First-principles data

- ordered Cs0.5Na0.5BeF3 (C2/c, No. 15): r²SCAN electron effective mass 0.56 m_0
- ordered Mg0.5Hg0.25Zn0.25Te0.75S0.25 (Cm, No. 8): r²SCAN electron effective mass 0.16 m_0
- Mg2In2S3Te2 (P-3m1, No. 164): LDA electron effective mass 0.27 m_0
- Lu2MgCrO6 (P-1, No. 2): r2SCAN+U electron effective mass 5.10 m_0
- K4HI2Cl (P2/m, No. 10): r2SCAN+rVV10 electron effective mass 0.82 m_0
- Ba2FeSbSe5 (Pnma, No. 62): r2SCAN+rVV10 electron effective mass 5.20 m_0
- CdCN3H6I3 (Cc, No. 9): r2SCAN+rVV10 electron effective mass 0.42 m_0
- Be3Zn2Se5 (R3m, No. 160): r2SCAN+rVV10 electron effective mass 0.37 m_0
- RbBrF2 (R-3m, No. 166): PBEsol electron effective mass 1.08 m_0
- Tl2NaInF6 (I4/m, No. 87): r²SCAN electron effective mass 0.54 m_0
- Ag2HgSiSe2S2 (C2): r²SCAN electron effective mass 0.18 m_0
- CsTlCu2I4 (I222): r2SCAN+rVV10 electron effective mass 2.20 m_0
- KLuO2 (P63/mmc, No. 194): MS2 electron effective mass 0.39 m_0
- Ba2PbPuO6 (Fm-3m, No. 225): r²SCAN electron effective mass 1.90 m_0
- C2H8I3NSn (Pna21, No. 33): r2SCAN+rVV10 electron effective mass 1.70 m_0
- Cs2RuCl4F2 (I4/mmm, No. 139): r2SCAN+rVV10 electron effective mass 28.00 m_0
- Cs3VO2S2 (Imm2, No. 44): r2SCAN+rVV10 electron effective mass 4.10 m_0
- CoGa2TeO8 (Cmmm, No. 65): r2SCAN+U electron effective mass 11.00 m_0
- FrNaHgS2 (I-4m2): r²SCAN electron effective mass 0.20 m_0
- ordered CsI0.75Br0.25 (Cmmm, No. 65): r2SCAN+rVV10 electron effective mass 0.37 m_0
- CsRbKSb (F-43m, No. 216): LDA (VWN) electron effective mass 0.10 m_0
- MgCd2S3 (P3m1), +3.6% biaxial strain in the (0001) plane: LDA electron effective mass 0.14 m_0
- LaScTeO6 (P-31c): HSE06 with spin-orbit coupling where it matters, over all directions electron effective mass 0.86 m_0
- pyrargyrite (Ag3SbS3): r2SCAN+rVV10 electron effective mass 0.45 m_0
- As2O3 (C2, No. 5): rVV10 electron effective mass 1.15 m_0
- Ba2H3Cl (P-3m1, No. 164): r²SCAN electron effective mass 0.57 m_0
- C24H18BrCo2KO8 (P-1, No. 2): r2SCAN+rVV10 electron effective mass 2.40 m_0
- Ag2RuO2F4 (C2/m): r2SCAN+rVV10 electron effective mass 4.10 m_0
- Ca2Ti2SnO8 (C2/m, No. 12), uniaxially strained by +3% along [001]: r²SCAN (remark: doubtful) electron effective mass 2.17 m_0
- LiCoTiSe3 (P21/m, No. 11): r²SCAN electron effective mass 1.30 m_0
- ordered Cs1.5K0.5TeO4 (P-3m1, No. 164): r²SCAN electron effective mass 0.63 m_0
- ZnSb2O4 (P42/mbc, No. 135): r²SCAN electron effective mass 1.50 m_0